| Compound | Space group | System | Functional | Remark | Result | measured |
|---|---|---|---|---|---|---|
| Ag2 Br6 Hg1 Sn2 | P-1, no. 2 | - | r²SCAN+rVV10 | - | energy above hull (E_hull) 56 meV atom⁻¹; E_coh 2.65 eV atom⁻¹; calculated density 5.90 g/cm³; SOC-corrected formation energy -0.553 eV atom⁻¹ | - |
| V5Mn4Ir | P4/mmm | - | r²SCAN | - | atomic volume 13 Å³/atom | - |
| GaAlAsSb | R3m | +4.5% shear strain between [11-20] and [0001] | HSE | - | calculated smallest direct gap 0.445 eV | - |
| Co4 Ge4 Zr3 | Immm, no. 71 | -1.6% biaxial strain in the (001) plane | PET-OMat-S (machine-learned potential) | - | wavenumber of the lowest-lying optical phonon at the Brillouin zone centre (negative if imaginary) 81.41 1/cm | - |
| wurtzite-derived Mg2PN3 (100) | - | - | r²SCAN | - | E_surf 1.5 J/m^2 | - |
| Ge3 Y4 | I-43d, no. 220 | - | r²SCAN | - | ⟨q_Bader⟩(Y) 1.62 e; ⟨q_Bader⟩(Ge) -2.15 e | - |
| Y2CdF8 | C2/m | - | r²SCAN | - | energy above hull (E_hull) 30 meV atom⁻¹; E_coh 5.40 eV atom⁻¹; calculated density 5.51 g/cm³ | - |
| stannite Cu2CdGeSe4 | I-42m | +2.4% uniaxial strain along [110] | r²SCAN | - | average Poisson strain -0.796 % | - |
| O6 Sn2 Ti1 | P4_2/mnm, no. 136 | - | HSE | - | calculated Eg^dir 3.54 eV; calculated energy gap including spin-orbit interaction 3.54 eV; calculated smallest direct gap including spin–orbit coupling (SOC) 3.54 eV | - |
| Ca1 In2 Rh2 | P4/mbm, no. 127 | - | r²SCAN | - | principal component of the electric field gradient at the calcium site 5.59 ×10²¹ V/m²; electric field gradient asymmetry η at the calcium nucleus 0.00; Ca quadrupolar coupling constant CQ (absolute value) 5.51 MHz; highest-frequency Ca NQR line 1.18 MHz; principal component of the electric field gradient at the rhodium site -6.39 ×10²¹ V/m²; electric field gradient asymmetry η at the rhodium nucleus 0.00 | - |
| GdLu7O12 | I212121 | - | r²SCAN | - | maximum phonon wavenumber 621 1/cm; average phonon frequency ⟨ω⟩ 309 1/cm; equivalent Debye temperature for the first phonon frequency moment 593 K; max. phononic bandgap width 56 1/cm; ZPVE 57.5 meV atom⁻¹; specific heat cv at 298 K 0.257 kJ/(kg K) | - |
| SeS | P212121 | - | r²SCAN+rVV10 and r²SCAN | - | C44 10.9 GPa; C55 9.7 GPa; C66 7.3 GPa | - |
| 6H-ZnS | P6_3mc, no. 186 | - | optPBE-vdW | - | calculated maximum gap around the Fermi energy 2.185 eV; calculated electronic gap between occupied and empty levels 2.185 eV | band gap 3.84 eV (6H) |
| Ge1 Hf1 | Fm-3m, no. 225 | - | r²SCAN | - | average linear thermal expansivity at T = 300 K 7.7 ×10⁻⁶ K⁻¹; mean coefficient of linear thermal expansion from 300 to 1000 K 8.0 ×10⁻⁶ K⁻¹; fully quasi-harmonic thermal expansion coefficient at 300 K 7.9 ×10⁻⁶ K⁻¹; mean Gruneisen coefficient γ(300 K) 1.40; rate of pressure rise with temperature at constant volume at 300 K 2.8 MPa/K; volumetric expansion from zero-point vibrations relative to the static lattice 0.29 % of volume | - |
| Cr1 Mo2 Pt6 Zn3 | Cmmm, no. 65 | - | r²SCAN | not the ground state | wavenumber of the lowest-lying optical phonon at the Brillouin zone centre (negative if imaginary) 69.18 1/cm | - |
| N3 Ta4 | I4/mmm, no. 139 | - | HSE | - | density of states within about 0.2 eV of the Fermi energy 0.235 states/eV per atom | - |
| Fe7Ga3 | C2/m | - | r²SCAN+DMFT at 600 K with a fixed double counting, paramagnetic | - | charge gap of the paramagnetic DMFT solution 0.0 eV; largest instantaneous local magnetic moment along one axis from DMFT 2.43 μB; max. long-lived local moment mz (DMFT, PM phase) 2.01 μB | - |
| F6 Nb1 Rb3 | P-1, no. 2 | - | r²SCAN | - | Nb–F nearest-neighbor distance 2.07 Å; Rb–F nearest-neighbor distance 2.69 Å | - |
| Ba1 Br8 Fe2 Tl1 | P1, no. 1 | - | r²SCAN+U+rVV10 | - | effective mass of electrons along the crystallographic b axis 9.9 m_e | - |
| a-AsSeS (atomic ratio As:Se:S = 26:69:5) | - | - | r²SCAN+rVV10 | a learned potential made the glass | mass density (ρ) 4.21 g/cm³ | - |
| C8H9NTe | P-1, no. 2 | - | DFT-LDA | doubtful: it includes the strain energy of another functional's geometry | formation enthalpy 0.0 eV atom⁻¹ | - |
| Cd3GeO5 | P4/nmm | - | r²SCAN | - | principal component of the electric field gradient at the germanium site -3.61 ×10²¹ V/m²; electric field gradient asymmetry η at the germanium nucleus 0.00; Ge quadrupolar coupling constant CQ (absolute value) 17.1 MHz; highest-frequency Ge NQR line 2.85 MHz | - |
| cubic LaAlO3 | - | - | RS-DDH | doubtful: the result may have an error that comes from the set-up or the analysis | lowest photon energy hν with α ≥ 10 μm⁻¹ 6.426 eV; R at 589 nm 11.38 %; RI at 589 nm 2.018; imaginary part of the refractive index at 589 nm 0.000; RI at 193 nm 2.708; imaginary part of the refractive index at 193 nm 0.142 | LaAlO3 (R-3c): refractive index 2 (single crystal, at 611 nm) |
| Ba2 S4 Sn1 | Ama2, no. 40 | - | r²SCAN+rVV10 and r²SCAN | signs depend on the cell's orientation | piezoelectric stress constant (e15) -0.39 C/m2; piezoelectric stress constant (e24) 0.10 C/m2; piezoelectric stress constant (e31) -0.30 C/m2; piezoelectric stress constant (e32) -0.04 C/m2; piezoelectric stress constant (e33) 0.25 C/m2 | - |
| Ba2 Mg1 Sc1 Se5 | Cmc2_1, no. 36 | - | r²SCAN+rVV10 | - | Ba 5d partial density of states at the Fermi level per eV per Ba atom 0.11; Sc 3d partial density of states at the Fermi level per eV per Sc atom 0.067; Se 4p partial density of states at the Fermi level per eV per Se atom 1.13 | - |
| B-Ta2O5 | - | aluminum atom occupying a tantalum lattice site | r²SCAN with HSE06 band edges | further charges may be stable | 300 K emission peak width (FWHM) for capture of a CBM electron by the -1 charge state 0.82 eV | - |
| Ni5 Sc1 | F-43m, no. 216 | - | r²SCAN | - | reflectance at 450 nm 55 %; reflectance at 550 nm 64 %; reflectance at 633 nm 66 %; reflectance at 650 nm 66 % | - |
| N1 Pt1 Sr1 | P4/mmm, no. 123 | - | r²SCAN | - | atomic volume 19 Å³/atom | - |
| Au5 Cu4 Zn1 | P4/mmm, no. 123 | - | r²SCAN | - | product of resistivity and electron mean free path along the least favourable axis 10.2 ×10⁻¹⁶ Ω m² | - |
| Li1 Nb2 S4 (0001) | R-3m, no. 166 | - | optB86b-vdW | - | E_surf 0.2 J/m^2 | - |
| bixbyite In2O3 | Ia-3, no. 206 | nitrogen–vacancy defect pair (N_O–Vac_O) | r²SCAN | the host may rearrange around N_O–v_O(+4) | metastable ε(5+/4+) − Ev -0.44 eV; metastable ε(4+/3+) − Ev 0.15 eV | - |
| Br1 H1 O1 Sr1 | C2/m, no. 12 | - | r²SCAN | - | vibrational free energy at 50 K 98 meV atom⁻¹; vibrational free energy at 100 K 94 meV atom⁻¹; vibrational free energy at 200 K 76 meV atom⁻¹; vibrational free energy at 298 K 50 meV atom⁻¹; vibrational free energy at 600 K -67 meV atom⁻¹; vibrational free energy at 1000 K -275 meV atom⁻¹ | - |